First-principles data

Calculations on the barium magnesium germanide BaMg₄Ge₂ (space group No. 136) with r²SCAN yield a unit cell volume (14 atoms) of 338.9 Å³ and a volume per atom of 24.21 Å³. With MACE-MPA-0 (machine-learned potential), we obtain for La₄As₃N (space group No. 221) a conventional cell volume (Z = 1) of 218.2 Å³. With PET-OMAD-S (machine-learned potential), we obtain for the tin silicide SnSi₅ (space group No. 156) a unit-cell volume of 132.9 Å³, a number of formula units Z of 1 and a volume per atom of 22.15 Å³. Calculations on the titanium indium nitride TiIn₄N₅ (space group No. 119) with TM yield a cell volume (20 atoms) of 299.7 Å³. With PBEsol, we obtain for the niobium tungsten chromium nitride NbWCr₂N₂ (space group No. 99) a volume of the unit cell of 63.88 Å³, a number of formula units Z of 1 and a volume per atom of 10.65 Å³. With r²SCAN, we obtain for LaPt2Cu3 (space group P6/mmm) a unit cell volume of 100.9 Å³ and a number of formula units Z of 1. Calculations on HgN3 (space group P21/c) with PET-OMat-S+D3(BJ) (machine-learned potential) yield a cell volume V (Z = 4) of 271.3 Å³. With r2SCAN+rVV10, we obtain for the tin bismuth antimonide SnBiSb₂ (space group No. 123) a conventional cell volume of 120.3 Å³ and a number of atoms in the cell of 4.